According to r2SCAN with HSE06 band edges, Er<sub>3</sub>Si<sub>5</sub>/silicon(100), with interfacial Sr (remark: this method failed its lab check; 4f levels left out) has a Schottky barrier to the conduction band of 0.16 eV and a Schottky barrier to the valence band of 0.96 eV. At the r2SCAN+rVV10 with HSE06 band edges level, a film of titanium aluminide (101) on Ti-ended lead titanate (100) (tetragonal perovskite type) shows a Schottky barrier to the conduction band of 0.14 eV. At the r2SCAN with HSE06 band edges level, K on BP(001) (remark: this method failed a lab check: a barrier's change between two contacts on one III–V crystal; this method failed a lab check: a barrier's change between two nitrides or other such compounds on Si or Ge) shows a Schottky barrier to the conduction band of 1.60 eV and a Schottky barrier to the valence band of 0.345 eV. At the r2SCAN with HSE06 band edges level, Nb<sub>2</sub>AlC/AlGaN<sub>2</sub>(0001) (remark: this method failed its lab check) shows a Schottky barrier to the conduction band of 2.48 eV and a Schottky barrier to the valence band of 1.71 eV. According to r2SCAN+rVV10 with HSE06 band edges, Fm-3m terbium monotelluride (100)/P-3m1 hafnium disulfide (0001) (remark: this method failed a lab check: a barrier's change between two metals on one substrate; 4f levels left out) has a Schottky barrier to the conduction band of 0.25 eV and a Schottky barrier to the valence band of 1.60 eV. At the r2SCAN+rVV10 with HSE06 band edges level, P-62m Yb<sub>3</sub>Si<sub>5</sub>(10-11)/I4/mmm strontium peroxide (001) (remark: this method failed a lab check: a barrier's change between two metals on one substrate) shows a Schottky barrier to the conduction band of 1.83 eV and a Schottky barrier to the valence band of 2.87 eV. According to r2SCAN with HSE06 band edges, PtGa<sub>2</sub>/aluminum nitride (0001) (remark: this method failed its lab check) has a Schottky barrier to the conduction band of 2.74 eV and a Schottky barrier to the valence band of 2.86 eV. At the r2SCAN with HSE06 band edges level, erbium monosilicide/α-Ga<sub>2</sub>O<sub>3</sub>(0001) (remark: this method failed its lab check; 4f levels left out) shows a Schottky barrier to the conduction band of 0.05 eV and a Schottky barrier to the valence band of 4.58 eV. According to r2SCAN with HSE06 band edges, YRh/gallium arsenide (100) (remark: this method failed its lab check) has a Schottky barrier to the conduction band of 0.20 eV and a Schottky barrier to the valence band of 1.03 eV.